Computed values

YSc4O (Cmcm), (100) surface, ending in YSc4O over YSc4O
functional: r2SCAN meta-GGA
outward displacement of the outermost Y atoms relative to the slab centre: 0.39 Å
outward displacement of the outermost O atoms relative to the slab centre: -0.11 Å

KBi3O4Br2 (Amm2)
functional: r2SCAN meta-GGA
stiffness matrix element C44: 17.3 GPa
stiffness matrix element C55: 17.0 GPa
stiffness matrix element C66: 19.8 GPa

TiFeCoGe (F-43m)
functional: r2SCAN meta-GGA
shear modulus μ: 108 GPa
Young's modulus (Y): 270 GPa

Sr3TeO6 (R-3)
functional: r2SCAN meta-GGA
conduction-band effective mass: 0.48 m_e

ScMg2Ir (Cmcm)
functional: r2SCAN meta-GGA
cell volume per atom: 19.6 Å3/atom

Ba3P3N7 (P2/c)
functional: r2SCAN meta-GGA
Fröhlich α (holes): 3.78
binding energy of the hole polaron: 210 meV
average longitudinal optical (LO) phonon energy: 54 meV

Cu2ZnGeSe2S2 (Fmm2)
functional: r2SCAN + spin-orbit coupling
remark: The undoped crystal's own electrons and holes change the coefficient by 10 μV/K or more up to 10¹⁸ per cm³ at 600 K and up to 10¹⁹ at 900 K, and the second set's often at heavier doping and lower temperature too. Those values, of which some even have their sign reversed, hang on the gap, and on giving electrons and holes the same relaxation time. r2SCAN usually makes a gap too narrow. HSE06 gives these bands a gap of 1.13 eV
S_undoped(300 K) with DOS scattering: -653 μV/K
S_undoped(600 K) with DOS scattering: -318 μV/K
S_undoped(900 K) with DOS scattering: -209 μV/K

Na2PbRh2O6 (C2/m)
functional: r2SCAN meta-GGA
electron occupation of the 2p subshell per oxygen atom: 4.9
VBM-referenced center of mass of the occupied O 2p partial DOS: -3.75 eV

BaSn2S5(010) (Pccn), terminated by a half-occupied layer of BaS over S
functional: r2SCAN+rVV10
E − E_VBM of occupied surface states: 0.30 eV
depth of empty surface states below the conduction band minimum: 0.26 eV
direction-averaged surface stress (tensile positive): 0.7 N/m

CaTe2 (I4/mcm), holes
functional: r2SCAN + spin-orbit coupling
remark: The undoped crystal's own electrons and holes change the coefficient by 10 μV/K or more up to 10¹⁸ per cm³ at 300 K, up to 10¹⁹ at 600 K and up to 10²⁰ at 900 K, and the second set's often at heavier doping and lower temperature too. Those values, of which some even have their sign reversed, hang on the gap, and on giving electrons and holes the same relaxation time. r2SCAN usually makes a gap too narrow. HSE06 gives these bands a gap of 0.58 eV
absolute Seebeck coefficient S(T = 600 K) at doping level N = 1e+18 cm⁻³: -27 μV/K
absolute Seebeck coefficient S(T = 600 K) at doping level N = 1e+19 cm⁻³: 141 μV/K
absolute Seebeck coefficient S(T = 600 K) at doping level N = 1e+20 cm⁻³: 111 μV/K

Ag2Zn2F7 (Fd-3m), (100) surface, ending in 2 F (out of 5 F) over F and, on the other side, ending in 3 F (out of 5 F) over F
functional: r2SCAN meta-GGA
mean E_surf: 0.69 J m⁻²
tensile surface stress averaged over both faces and all in-plane directions: 0.9 N/m

α-B6O
functional: r2SCAN meta-GGA
mass density: 2.62 g/cm³
E_hull (compound itself excluded from the hull): -41 meV/atom
cohesive energy per atom: 6.47 eV/atom
experiment: density = 2.65 g/cm³ (B4C type, powder, calculated from cell for B12O2, X-ray density)

SrPd5Si2 (Immm)
functional: r2SCAN meta-GGA
L* (CIELAB colour): 80
redness (a*): -1
CIE b*: 4
chroma C*: 4

Rb2CuAuC4 (Pmmm), at 1 gigapascals
functional: HSE06 hybrid DFT
softest optical mode frequency at q = 0 (negative if unstable): 26.63 cm^-1

Sr2Ni2AsP (P-6m2)
functional: r2SCAN meta-GGA
real relative permittivity (n² − k²) at 633 nm: 0.54
Im(ε) at 633 nm: 6.2

C8H10N4Se2 (C2/c)
functional: r2SCAN+rVV10
K0: 13 GPa

GeSi2O6 (C2/c), holes
functional: HSE06 + spin-orbit coupling
peak τ-scaled power factor σS²/τ at 300 K: 6.8 ×10¹⁰ W/(m K² s)
peak τ-scaled power factor σS²/τ at 600 K: 14 ×10¹⁰ W/(m K² s)
peak τ-scaled power factor σS²/τ at 900 K: 17 ×10¹⁰ W/(m K² s)

MgHf4InC2 (P-6m2)
functional: r2SCAN meta-GGA
unscreened plasma energy of the conduction electrons: 4.03 eV
smallest principal value of unscreened ħω_p: 1.65 eV
first (lowest) plasmon energy: 15.33 eV
solar energy absorption of an opaque layer: 47 %
visible light transmittance of a 10 nm film: 32 %
spectral width of the indefinite-permittivity range: 0.00 eV

LiBH3 (C2/m)
functional: r2SCAN meta-GGA
hole effective mass at 19° from the normal to the ab plane: 0.48 m_e
hole effective mass along the b axis: 4.2 m_e
m* of holes at 19° from the a-axis: 4.3 m_e

Ge4SeS3 (P-1)
functional: r2SCAN+rVV10
average partial charge on germanium by Bader partitioning: 0.82 e
average partial charge on selenium by Bader partitioning: -0.68 e
average partial charge on sulfur by Bader partitioning: -0.86 e

K3HoOs2O9 (P-3m1)
functional: r2SCAN meta-GGA
cell volume per atom: 13.0 Å3/atom

SrY2O4(001) on top of Ca2GeO4(100)
functional: r2SCAN+rVV10
work of separation W_sep: 0.99 J m⁻²
shortest distance across the interface: 2.31 Å
interface dipole: 1.24 eV

Li3In(BO3)2 (P21/c)
functional: r2SCAN shifted to the HSE06 gap
refractive index (589 nm, 47° from c): 1.65
index of refraction for b-polarized light (589 nm): 1.70
refractive index at 589 nm for light polarized at 21° to a: 1.71

PtAg3 (C2/m)
functional: r2SCAN meta-GGA
N(EF) with SOC: 0.35 per eV per atom